Calculated properties

GGA-PBEsol gives Hf2Mn3Fe [P6_3/mmc] a unit-cell volume of 161.5 Å³ and a number of atoms in the cell of 12.

PET-OMat-S (machine-learned potential) predicts that HfMoCSi [R3m] has a unit-cell volume (hexagonal axes, 12 atoms) of 171.7 Å³.

r²SCAN gives MgLa2HfO6 [R-3] a unit-cell volume (hexagonal axes) of 392.1 Å³ and a number of formula units Z of 3.

GGA-PBE gives Y2ScAlN4 [R3m] a unit-cell volume (hexagonal axes) of 296.6 Å³, a number of formula units Z of 3 and a volume per atom of 12.36 Å³.

r²SCAN+D3(BJ)-ATM predicts that CdTiTeO6 [P312] has a unit-cell volume (9 atoms) of 109.9 Å³.

PET-MAD-S 1.6 (machine-learned potential) gives cubic perovskite CsCaF3 [Pm-3m] a unit-cell volume of 92.12 Å³ and a number of formula units Z of 1.

GGA-PBEsol predicts that Fe8GaGe2 [Immm] (remark: doubtful: it relaxed to a cell whose proportions differ from the given one's by over 8%) has a unit-cell volume (22 atoms) of 265.9 Å³ and a volume per atom of 12.09 Å³.

r²SCAN predicts that AcPdIn [Pnma] has a unit-cell volume (12 atoms) of 310.8 Å³.

r²SCAN predicts that CaLaRh2P2 [Imm2] has a unit-cell volume of 238.9 Å³, a number of atoms in the cell of 12 and a volume per atom of 19.91 Å³.

r²SCAN predicts that Mg32TiRh31Si32 [Cm] has a unit-cell volume of 2955 Å³, a number of atoms in the cell of 192 and a volume per atom of 15.39 Å³.

r²SCAN gives Na4RaP2 [R-3m] a unit-cell volume (hexagonal axes, Z = 3) of 552.0 Å³.

LDA predicts that NbTiC2 [P4/mmm] has a unit-cell volume of 41.08 Å³ and a number of atoms in the cell of 4.